Simulation summary

tetragonal germanium disulfide (GeS2) (P42/nmc) by PBE+D3(BJ) → unit cell volume 131.8 Å³, number of formula units Z 2
trigonal SnLiCsF6 (P312) by r²SCAN → unit cell volume 164.2 Å³, number of atoms in the cell 9
orthorhombic Ga2MoTi3 (Cmmm) by r²SCAN → unit cell volume (12 atoms) 187.2 Å³
silver (Ag) by PBE → unit cell volume 71.40 Å³, number of atoms in the cell 4
cubic CuNiAs (F-43m) by PBEsol → unit cell volume (12 atoms) 165.1 Å³, volume per atom 13.76 Å³
tetragonal MoMn5Si2 (P-4m2) by PBEsol → unit cell volume 90.87 Å³, number of atoms in the cell 8
rhombohedral tin monoxide (SnO) (R3c) by rev-vdW-DF2 → unit cell volume (hexagonal axes) 752.4 Å³, number of atoms in the cell 36
monoclinic Cd2ZnBeSeTe3 (Cm) by HSE06 → unit cell volume 458.7 Å³, number of atoms in the cell 16
tetragonal HfNiN2 (I41/amd) by HSE06 (remark: not the ground state; doubtful) → unit cell volume 165.6 Å³, number of formula units Z 4, volume per atom 10.35 Å³
tetragonal Ta3Si (P42/n) by r2SCAN+rVV10 → unit cell volume (32 atoms) 533.1 Å³, volume per atom 16.66 Å³
orthorhombic NiWTi2 (Immm) by EAM (force field) → unit cell volume (Z = 2) 126.2 Å³, volume per atom 15.77 Å³
rhombohedral GaCdSbS (R3m) by r²SCAN → unit cell volume (hexagonal axes) 652.3 Å³, number of atoms in the cell 24